According to r2SCAN+SOC, C₂H₁₂F₆N₆Zr (P1̄) has an electronic band gap at the r2SCAN+SOC level of 5.43 eV.

According to r2SCAN+SOC, C15H11F3N2O2Pd (Cc) has an electronic band gap at the r2SCAN+SOC level of 2.54 eV.

According to r2SCAN+SOC, C₁₁H₉Cl₂N₃O₅ (P1̄) has an electronic band gap at the r2SCAN+SOC level of 2.52 eV.

When CuAl0.5Ga0.5Se2 (alloy) is measured, the band gap is 2.21 eV (single crystal, 10 K, from A exciton series, wavelength-modulated reflectivity). At the r2SCAN+SOC level, AlGaCu₂Se₄ (I4̄) shows an electronic band gap at the r2SCAN+SOC level of 0.96 eV.

At the r2SCAN+SOC level, C₂₄H₄₈N₂O₂ (P1̄) shows an electronic band gap at the r2SCAN+SOC level of 4.61 eV.

At the r2SCAN+SOC level, BeBrCl (Ima2) shows an electronic band gap at the r2SCAN+SOC level of 6.34 eV.

At the r2SCAN+SOC level, Cs2ThUS6 (Fm-3m) shows an electronic band gap at the r2SCAN+SOC level of 0.52 eV.

According to r2SCAN+SOC, Ti₂Al₅NaO₁₂ (Pbam) has an electronic band gap at the r2SCAN+SOC level of 3.24 eV.